First-principles data

| formula | space group | method | remark | result |
|---|---|---|---|---|
| rhombohedral KSmS2 | R-3m | PBEsol | - | unit-cell volume (hexagonal axes) 315.2 Å³; number of formula units Z 3; volume per atom 26.27 Å³ |
| orthorhombic Ag (silver) | Cmcm | r²SCAN | - | unit-cell volume 279.5 Å³; number of atoms in the cell 16; volume per atom 17.47 Å³ |
| Sr4CdS5 | I4/mmm | PBEsol | - | unit-cell volume 508.3 Å³; number of formula units Z 2 |
| tetragonal Zn3Ga2GeSe4S4 | P-4 | r²SCAN+rVV10 | - | unit-cell volume 307.3 Å³; number of atoms in the cell 14; volume per atom 21.95 Å³ |
| tetragonal La2Rh2Cd | P4/mbm | MACE-MPA-0 (machine-learned potential) | - | unit-cell volume 235.6 Å³; number of formula units Z 2 |
| rhombohedral Zr2Mo3Ni | R-3m | r²SCAN | - | unit-cell volume (hexagonal axes) 308.3 Å³; number of formula units Z 3; volume per atom 17.13 Å³ |
| monoclinic Tl2CaPaS4 | P2/m | r²SCAN+rVV10 | - | unit-cell volume 211.5 Å³; number of formula units Z 1; volume per atom 26.44 Å³ |
| orthorhombic Sc2MnNiGa4 | Amm2 | r²SCAN | - | unit-cell volume 257.3 Å³; number of atoms in the cell 16; volume per atom 16.08 Å³ |
| Mg2AuCd | Fm-3m | LDA | - | unit-cell volume 285.8 Å³; number of atoms in the cell 16 |
| trigonal Cs2LiInF6 | P-3m1 | PBEsol | - | unit-cell volume 182.4 Å³; number of formula units Z 1 |
| Zr2GeSiO8 | I-4 | r²SCAN | - | unit-cell volume 244.6 Å³; number of formula units Z 2 |
| monoclinic InSiTe3 | C2/m | rVV10 | - | unit-cell volume 653.5 Å³; number of atoms in the cell 20; volume per atom 32.68 Å³ |
| hexagonal Sr2CoAuP2 | P-6m2 | HISS | doubtful | unit-cell volume 134.6 Å³; number of atoms in the cell 6 |
| cubic CSe2 (carbon diselenide) | Pa-3 | MACE-MPA-0+D3(BJ) (machine-learned potential) | - | unit-cell volume 352.3 Å³; number of formula units Z 4 |
| monoclinic Sr2NbO3N | Cc | r²SCAN+rVV10 | - | unit-cell volume (Z = 4) 415.0 Å³; volume per atom 14.82 Å³ |
| wurtzite beryllium telluride | - | GFN1-xTB (tight binding) | - | unit-cell volume 85.67 Å³; number of atoms in the cell 4 |